Simulation summary

We ran r2SCAN on Ca3NaO6Ru [R-3c] and found that its Na-site V_zz is -1.43 ×10²¹ V/m², its asymmetry parameter of the electric field gradient at Na is 0.00, its unsigned quadrupole coupling constant (QCC) of Na is 3.60 MHz, its highest zero-field quadrupole resonance frequency of the Na nuclei is 1.80 MHz, its Ca-site V_zz is -2.36 ×10²¹ V/m² and its asymmetry parameter of the electric field gradient at Ca is 0.42.
We ran r2SCAN on PdSe2 [C2/c] and found that its Se-site V_zz is 32.9 ×10²¹ V/m² and its asymmetry parameter of the electric field gradient at Se is 0.44.
We ran r2SCAN on F5GaPd [Immm] and found that its Ga-site V_zz is -3.51 ×10²¹ V/m², its asymmetry parameter of the electric field gradient at Ga is 0.36, its unsigned quadrupole coupling constant (QCC) of Ga is 14.5 MHz and its highest zero-field quadrupole resonance frequency of the Ga nuclei is 7.40 MHz.
We ran r²SCAN+rVV10 on Br4Cl2PaRb2 [C2/m] and found that its Rb-site V_zz is -1.61 ×10²¹ V/m², its asymmetry parameter of the electric field gradient at Rb is 0.06, its unsigned quadrupole coupling constant (QCC) of Rb is 5.18 MHz, its highest zero-field quadrupole resonance frequency of the Rb nuclei is 2.59 MHz, its Br-site V_zz is 6.37 ×10²¹ V/m² and its asymmetry parameter of the electric field gradient at Br is 0.63.
When Ru2SiB2 [I4/mmm] is calculated with r2SCAN, the B-site V_zz is -1.21 ×10²¹ V/m², the asymmetry parameter of the electric field gradient at B is 0.00, the unsigned quadrupole coupling constant (QCC) of B is 1.19 MHz and the highest zero-field quadrupole resonance frequency of the B nuclei is 0.595 MHz.
When As2Ba2Pd3 [P2_1/c] is calculated with r²SCAN+rVV10, the Ba-site V_zz is -5.10 ×10²¹ V/m², the asymmetry parameter of the electric field gradient at Ba is 0.63, the unsigned quadrupole coupling constant (QCC) of Ba is 29.1 MHz, the highest zero-field quadrupole resonance frequency of the Ba nuclei is 15.5 MHz, the As-site V_zz is -10.2 ×10²¹ V/m² and the asymmetry parameter of the electric field gradient at As is 0.81.
When LiO2Tb [Pnma] is calculated with r2SCAN, the Li-site V_zz is -0.26 ×10²¹ V/m², the asymmetry parameter of the electric field gradient at Li is 0.09, the unsigned quadrupole coupling constant (QCC) of Li is 0.253 MHz and the highest zero-field quadrupole resonance frequency of the Li nuclei is 0.127 MHz.
When LaZr3 [P4/mmm] is calculated with r2SCAN, the La-site V_zz is -18.0 ×10²¹ V/m², the asymmetry parameter of the electric field gradient at La is 0.00, the unsigned quadrupole coupling constant (QCC) of La is 89.9 MHz and the highest zero-field quadrupole resonance frequency of the La nuclei is 19.3 MHz.
When Fr2I6InY [Fm-3m] is calculated with r²SCAN+rVV10, the Fr-site V_zz is 0.00 ×10²¹ V/m², the Y-site V_zz is 0.00 ×10²¹ V/m², the In-site V_zz is 0.00 ×10²¹ V/m², the I-site V_zz is 17.4 ×10²¹ V/m², the asymmetry parameter of the electric field gradient at I is 0.00 and the unsigned quadrupole coupling constant (QCC) of I is 289 MHz.
We ran r2SCAN on SeSnTi [P4/nmm] and found that its Ti-site V_zz is -5.06 ×10²¹ V/m², its asymmetry parameter of the electric field gradient at Ti is 0.00, its unsigned quadrupole coupling constant (QCC) of Ti is 30.2 MHz, its highest zero-field quadrupole resonance frequency of the Ti nuclei is 6.48 MHz, its Sn-site V_zz is -12.8 ×10²¹ V/m² and its asymmetry parameter of the electric field gradient at Sn is 0.00.
We ran r²SCAN+rVV10 on Cs3PaSe6Sr2 [C2/m] and found that its Sr-site V_zz is 2.41 ×10²¹ V/m², its asymmetry parameter of the electric field gradient at Sr is 0.23, its unsigned quadrupole coupling constant (QCC) of Sr is 17.8 MHz, its highest zero-field quadrupole resonance frequency of the Sr nuclei is 2.95 MHz, its Pa-site V_zz is 3.87 ×10²¹ V/m² and its asymmetry parameter of the electric field gradient at Pa is 0.48.
We ran r2SCAN on H4MgYb [Cmc2_1] and found that its Mg-site V_zz is 0.70 ×10²¹ V/m², its asymmetry parameter of the electric field gradient at Mg is 0.29, its unsigned quadrupole coupling constant (QCC) of Mg is 3.36 MHz and its highest zero-field quadrupole resonance frequency of the Mg nuclei is 0.991 MHz.
We ran r2SCAN on Sc3Si3V2 [P6_3/mcm] and found that its Sc-site V_zz is -1.52 ×10²¹ V/m², its asymmetry parameter of the electric field gradient at Sc is 0.13, its unsigned quadrupole coupling constant (QCC) of Sc is 8.08 MHz, its highest zero-field quadrupole resonance frequency of the Sc nuclei is 1.73 MHz, its V-site V_zz is -2.97 ×10²¹ V/m² and its asymmetry parameter of the electric field gradient at V is 0.08.
When Rb11O5I [C2/m] is calculated with r²SCAN+rVV10, the I-site V_zz is 11.3 ×10²¹ V/m², the asymmetry parameter of the electric field gradient at I is 0.64, the unsigned quadrupole coupling constant (QCC) of I is 188 MHz and the highest zero-field quadrupole resonance frequency of the I nuclei is 53.0 MHz.
When K3Te8ThY3 [R-3m] is calculated with r²SCAN+rVV10, the Th-site V_zz is 3.30 ×10²¹ V/m², the asymmetry parameter of the electric field gradient at Th is 0.00, the unsigned quadrupole coupling constant (QCC) of Th is 248 MHz and the highest zero-field quadrupole resonance frequency of the Th nuclei is 74.5 MHz.
When AcCsO2 [P6_3/mmc] is calculated with r2SCAN, the Cs-site V_zz is -16.6 ×10²¹ V/m², the asymmetry parameter of the electric field gradient at Cs is 0.00, the unsigned quadrupole coupling constant (QCC) of Cs is 1.38 MHz, the highest zero-field quadrupole resonance frequency of the Cs nuclei is 0.296 MHz, the Ac-site V_zz is 46.6 ×10²¹ V/m² and the asymmetry parameter of the electric field gradient at Ac is 0.00.